Calculated properties

According to DFT-r2SCAN, SrMg4Ag2 [P42/mnm] (remark: metallic, and in good metals electrons carry most of the heat) has a bulk over shear modulus of 2.16, a longitudinal sound speed of 4.21 km/s, a transverse sound speed of 2.25 km/s, a mean sound speed of 2.51 km/s, a Debye temperature of 260 K and a minimum lattice thermal conductivity of 0.59 W/(m K).
According to DFT-r2SCAN, LaZnPO [P4/nmm] has a bulk over shear modulus of 1.79, a longitudinal sound speed of 4.93 km/s, a transverse sound speed of 2.79 km/s, a mean sound speed of 3.10 km/s, a Debye temperature of 351 K and a minimum lattice thermal conductivity of 0.85 W/(m K).
At the DFT-r2SCAN level, MgGeN2 [Cm] shows a bulk over shear modulus of 1.84, a longitudinal sound speed of 7.90 km/s, a transverse sound speed of 4.43 km/s, a mean sound speed of 4.94 km/s, a Debye temperature of 646 K and a minimum lattice thermal conductivity of 1.8 W/(m K).
At the DFT-r2SCAN level, Ca8N4Se [F-43m] shows a bulk over shear modulus of 4.17, a longitudinal sound speed of 5.25 km/s, a transverse sound speed of 2.24 km/s, a mean sound speed of 2.53 km/s, a Debye temperature of 265 K and a minimum lattice thermal conductivity of 0.67 W/(m K).
According to DFT-r2SCAN, AgPd2AuO4 [P2/m] has a bulk over shear modulus of 3.68, a longitudinal sound speed of 4.64 km/s, a transverse sound speed of 2.07 km/s, a mean sound speed of 2.34 km/s, a Debye temperature of 295 K and a minimum lattice thermal conductivity of 0.88 W/(m K).
At the r2SCAN+U level, AgCo2F6 [P-1] shows a bulk over shear modulus of 3.39, a longitudinal sound speed of 4.68 km/s, a transverse sound speed of 2.15 km/s, a mean sound speed of 2.42 km/s, a Debye temperature of 309 K and a minimum lattice thermal conductivity of 0.91 W/(m K).
According to r2SCAN+rVV10, C8H2Ni2O6 [R3m] has a bulk over shear modulus of 2.59, a longitudinal sound speed of 4.91 km/s, a transverse sound speed of 2.48 km/s, a mean sound speed of 2.78 km/s, a Debye temperature of 287 K and a minimum lattice thermal conductivity of 0.66 W/(m K).
At the r2SCAN+U level, MnV3(PO4)4 [Pm] shows a bulk over shear modulus of 1.35, a longitudinal sound speed of 6.06 km/s, a transverse sound speed of 3.70 km/s, a mean sound speed of 4.09 km/s, a Debye temperature of 539 K and a minimum lattice thermal conductivity of 1.5 W/(m K).
At the r2SCAN+rVV10 level, PaCl5 [C2/c] shows a bulk over shear modulus of 1.62, a longitudinal sound speed of 2.51 km/s, a transverse sound speed of 1.46 km/s, a mean sound speed of 1.62 km/s, a Debye temperature of 155 K and a minimum lattice thermal conductivity of 0.31 W/(m K).
According to DFT-r2SCAN, CaAgAl3 [I4mm] (remark: metallic, and in good metals electrons carry most of the heat) has a bulk over shear modulus of 2.09, a longitudinal sound speed of 5.53 km/s, a transverse sound speed of 2.99 km/s, a mean sound speed of 3.34 km/s, a Debye temperature of 363 K and a minimum lattice thermal conductivity of 0.86 W/(m K).
According to DFT-r2SCAN, CaAlF5 [P21/c] has a bulk over shear modulus of 1.91, a longitudinal sound speed of 6.28 km/s, a transverse sound speed of 3.49 km/s, a mean sound speed of 3.88 km/s, a Debye temperature of 494 K and a minimum lattice thermal conductivity of 1.3 W/(m K).
At the DFT-r2SCAN level, Zn4MnSe4S [Imm2] shows a bulk over shear modulus of 2.39, a longitudinal sound speed of 4.53 km/s, a transverse sound speed of 2.35 km/s, a mean sound speed of 2.63 km/s, a Debye temperature of 277 K and a minimum lattice thermal conductivity of 0.64 W/(m K).
According to DFT-r2SCAN, Ni3Ir2 [R-3m] (remark: metallic, and in good metals electrons carry most of the heat) has a bulk over shear modulus of 1.90, a longitudinal sound speed of 5.45 km/s, a transverse sound speed of 3.03 km/s, a mean sound speed of 3.38 km/s, a Debye temperature of 434 K and a minimum lattice thermal conductivity of 1.2 W/(m K).
According to DFT-r2SCAN, HfCrSb4 [Cm] (remark: metallic, and in good metals electrons carry most of the heat) has a bulk over shear modulus of 1.91, a longitudinal sound speed of 3.57 km/s, a transverse sound speed of 1.98 km/s, a mean sound speed of 2.21 km/s, a Debye temperature of 228 K and a minimum lattice thermal conductivity of 0.50 W/(m K).
According to DFT-r2SCAN, PdCrSnO6 [P42nm] has a bulk over shear modulus of 2.50, a longitudinal sound speed of 7.39 km/s, a transverse sound speed of 3.77 km/s, a mean sound speed of 4.23 km/s, a Debye temperature of 571 K and a minimum lattice thermal conductivity of 1.7 W/(m K).
According to DFT-r2SCAN, Nb5C2 [C2/c] (remark: metallic, and in good metals electrons carry most of the heat) has a bulk over shear modulus of 2.90, a longitudinal sound speed of 6.43 km/s, a transverse sound speed of 3.12 km/s, a mean sound speed of 3.51 km/s, a Debye temperature of 426 K and a minimum lattice thermal conductivity of 1.2 W/(m K).
At the DFT-r2SCAN level, Y2Ni2Cu [C2/c] (remark: metallic, and in good metals electrons carry most of the heat) shows a bulk over shear modulus of 4.02, a longitudinal sound speed of 4.32 km/s, a transverse sound speed of 1.87 km/s, a mean sound speed of 2.11 km/s, a Debye temperature of 240 K and a minimum lattice thermal conductivity of 0.66 W/(m K).
At the DFT-r2SCAN level, Nd2Co12P7 [P-6] (remark: metallic, and in good metals electrons carry most of the heat) shows a bulk over shear modulus of 1.81, a longitudinal sound speed of 6.51 km/s, a transverse sound speed of 3.67 km/s, a mean sound speed of 4.08 km/s, a Debye temperature of 527 K and a minimum lattice thermal conductivity of 1.4 W/(m K).
According to DFT-r2SCAN, Y2Pd8As [P4/mmm] (remark: metallic, and in good metals electrons carry most of the heat) has a bulk over shear modulus of 2.68, a longitudinal sound speed of 4.67 km/s, a transverse sound speed of 2.33 km/s, a mean sound speed of 2.62 km/s, a Debye temperature of 303 K and a minimum lattice thermal conductivity of 0.79 W/(m K).
According to DFT-r2SCAN, HfTiAsP [P-3m1] (remark: metallic, and in good metals electrons carry most of the heat) has a bulk over shear modulus of 1.58, a longitudinal sound speed of 5.69 km/s, a transverse sound speed of 3.33 km/s, a mean sound speed of 3.70 km/s, a Debye temperature of 424 K and a minimum lattice thermal conductivity of 1.0 W/(m K).
At the DFT-r2SCAN level, BiMgO2F [P4mm] shows a bulk over shear modulus of 1.79, a longitudinal sound speed of 4.12 km/s, a transverse sound speed of 2.33 km/s, a mean sound speed of 2.59 km/s, a Debye temperature of 319 K and a minimum lattice thermal conductivity of 0.83 W/(m K).
According to r2SCAN+U, AuCrO4 [P21/m] has a bulk over shear modulus of 1.97, a longitudinal sound speed of 2.84 km/s, a transverse sound speed of 1.56 km/s, a mean sound speed of 1.74 km/s, a Debye temperature of 212 K and a minimum lattice thermal conductivity of 0.56 W/(m K).
According to r2SCAN+rVV10, Ba4Ge3S9Cl2 [P63] has a bulk over shear modulus of 2.21, a longitudinal sound speed of 3.52 km/s, a transverse sound speed of 1.87 km/s, a mean sound speed of 2.09 km/s, a Debye temperature of 206 K and a minimum lattice thermal conductivity of 0.44 W/(m K).
At the r2SCAN+rVV10 level, Cs2Bi2US6 [C2/m] shows a bulk over shear modulus of 2.00, a longitudinal sound speed of 3.33 km/s, a transverse sound speed of 1.82 km/s, a mean sound speed of 2.03 km/s, a Debye temperature of 191 K and a minimum lattice thermal conductivity of 0.38 W/(m K).